Calculated properties

The point defect Li_Zn in Cd₄ZnTe₅ (space group R3m, rhombohedral) (growth conditions giving the lowest defect formation energy) was studied in r2SCAN+rVV10 with HSE06 band edges, where its formation energy with the Fermi level at midgap equals -0.11 eV.
Within r2SCAN+rVV10 with HSE06 band edges, the point defect V_Hg in stannite-type Cu₂HgSiTe₄ (growth conditions giving the lowest defect formation energy) is found to have a formation energy with the Fermi level at midgap of 0.63 eV.
The point defect As_S in Tl₄SiS₄ (space group Cc, monoclinic) (lattice site 4a (0.47 0.06 0.62), growth environment most favourable for its incorporation) was studied in r2SCAN+rVV10 with HSE06 band edges, where its formation energy with the Fermi level at midgap equals 0.48 eV.
Within r2SCAN with HSE06 band edges, the point defect Ge_Ti in lead zirconate titanate 50/50 (Pb₂ZrTiO₆) (space group R3m, rhombohedral) (growth conditions giving the lowest defect formation energy) (remark: further charges may be stable) is found to have a formation energy with the Fermi level at midgap of 0.33 eV.
Within r2SCAN+rVV10 with HSE06 band edges, the point defect I_Se in Ga₇Se₁₀ (space group R32, rhombohedral) (Wyckoff 9d, x = 0.59, y = 0, z = 0, optimal growth conditions for forming this defect) (remark: further charges may be stable) is found to have a formation energy with the Fermi level at midgap of 1.08 eV.
Zn vacancy in spinel ZnIn2O4 (space group Fd-3m) (in the growth that favours it most) was studied in r2SCAN with HSE06 band edges, where its formation energy with the Fermi level at midgap equals 4.81 eV.
Within r2SCAN+rVV10 with HSE06 band edges, the point defect F_Se in Mg₃Te₂Se (space group Cc, monoclinic) (growth conditions giving the lowest defect formation energy) is found to have a formation energy with the Fermi level at midgap of 1.35 eV.
Within r2SCAN with HSE06 band edges, interstitial Na in Na14Cd2O9 (space group P-3) (in the growth that favours it most) is found to have a formation energy with the Fermi level at midgap of -0.50 eV.
Si on Ga's site in MgGa2SiAs4 (space group I-42m) (in the growth that favours it most) was studied in r2SCAN with HSE06 band edges, where its formation energy with the Fermi level at midgap equals 0.35 eV.
The point defect Hᵢ in Sr₃Ge₂B₆O₁₆ (space group P-1, triclinic) (growth conditions giving the lowest defect formation energy) was studied in r2SCAN with HSE06 band edges, where its formation energy with the Fermi level at midgap equals 1.52 eV.
Within r2SCAN with HSE06 band edges, vanadium on the copper site in SrCuSbOSe₂ (space group P2₁/m, monoclinic) (growth conditions giving the lowest defect formation energy) (remark: further charges may be stable) is found to have a formation energy with the Fermi level at midgap of 3.35 eV.
Within r2SCAN with HSE06 band edges, the point defect Hᵢ in palladium diphosphide (PdP₂) (space group C2/c, monoclinic) (growth conditions giving the lowest defect formation energy) is found to have a formation energy with the Fermi level at midgap of 1.25 eV.